First-principles data

cubic Cs2TlInBr6 (space group Fm-3m, no. 225) / r2SCAN+rVV10 shifted to the HSE06 gap / direct absorption coefficient at 589 nm: 0.00 per μm / η_max of an ideal 0.5 μm thick solar cell (direct transitions only): 2.8 %
CsK2Sb (space group Fm-3m) / r2SCAN+rVV10 shifted to the HSE06 gap / direct absorption coefficient at 589 nm: 12 per μm / η_max of an ideal 0.5 μm thick solar cell (direct transitions only): 26.6 %
cubic AgSc5S8 (space group F-43m, no. 216) / r2SCAN shifted to the HSE06 gap / direct absorption coefficient at 589 nm: 0.00 per μm / η_max of an ideal 0.5 μm thick solar cell (direct transitions only): 8.4 %
double perovskite Cs2AgAsBr6 / r2SCAN+rVV10 shifted to the HSE06 gap / direct absorption coefficient at 589 nm: 0.00 per μm / η_max of an ideal 0.5 μm thick solar cell (direct transitions only): 4.5 %